Calculated properties

Q: What does r2SCAN give for NaMn2SbS in P4mm?
A: The CBM effective mass is 1.08 mₑ.

Q: What does HSE06 give for K2Na2CdP2 in R-3m?
A: The calculated electronic band gap is 1.3 eV.

Task: estimate the r2SCAN+rVV10 result for thallium hexafluorogermanate in Fm-3m.
Answer: electron large-polaron effective mass 2.498 mₑ, electron Fröhlich coupling constant α 5.30, large electron polaron binding energy 146.9 meV, dimensionless Fröhlich parameter α (holes) 10.70, mean longitudinal optical phonon energy ħω_LO 26 meV and static relative permittivity εs entering the polaron model 11.5

Q: What does r2SCAN give for InGa2S3 in Cm?
A: The lowest direct bandgap of the r²SCAN bands used as model input is 1.86 eV.

When unstrained SiO2 (quartz, P3121) is measured, the thermal conductivity is 8.8 W/(m K) (283 K), the thermal conductivity is 0.0621 W/(cm K) (single crystal, in the basal plane, 300 K, recommended values, high purity) and the thermal conductivity is 13 W/(m K) (single crystal, along c, 298 K).
Task: estimate the PBEsol result for low quartz (silica) (-1.5% equibiaxial strain in (0001)).
Answer: lowest zone-center optical phonon frequency (negative if imaginary) 125.9 cm^-1, average lattice thermal conductivity at 300 K 6.428 W/m-K, in-plane (⊥ c) lattice thermal conductivity at 300 K 4.819 W/m-K, c-axis lattice thermal conductivity at 300 K 9.646 W/m-K and orientation-averaged phonon thermal conductivity at 300 K for isotopically pure material 6.442 W/m-K

Task: estimate the HSE06+D3 result for Sr3Pb5TeBr14 in Pm.
Answer: calculated direct gap Eg^dir 2.64 eV, density 6.03 g/cm3 and energy above the convex hull of competing phases 38 meV per atom

Task: estimate the r2SCAN result for CaMgCu2Ge2 in P4/nmm.
Answer: ρph(300 K) along the best-conducting direction (r2SCAN) 18.37 uOhm cm, r2SCAN electrical resistivity anisotropy ratio (max/min) 2.98, phonon-limited resistivity at 77 K from the Ziman formula (r2SCAN) 4.05 uOhm cm, phonon-limited (1/ρ)(dρ/dT) at T = 300 K from r2SCAN 0.357 % per K, r2SCAN Drude scattering time τ at 300 K 10.5 fs and plasma energy ħω_p (r2SCAN) 4.43 eV

Q: What does r2SCAN give for lanthanum monosilicide in Cmcm?
A: The lowest zone-center optical phonon frequency (negative if imaginary) is 108.7 cm^-1.

Experimentally, unstrained ZnSe (cubic, F-43m) has a band gap of 2.67 eV (300 K).
Q: What does AM05 give for zinc-blende ZnSe (-0.75% equibiaxial strain in (001))?
A: The calculated electronic band gap is 1.4 eV.

Q: What does PBE give for TaMo2B6 in P6/mmm?
A: The density is 9.02 g/cm3, the energy above the convex hull of competing phases is 96 meV per atom, the E_coh is 6.89 eV atom⁻¹ and the DOS at the Fermi level is 0.42 per eV per atom.

Q: What does r2SCAN give for RbZnAlP2 in Cccm?
A: The r2SCAN BTE 4ph share of heat-carrying phonon scattering at T = 300 K is 15 %.

Q: What does PBEsol give for K2AlNbO5 in P-6m2?
A: The calculated direct gap Eg^dir is 2.77 eV.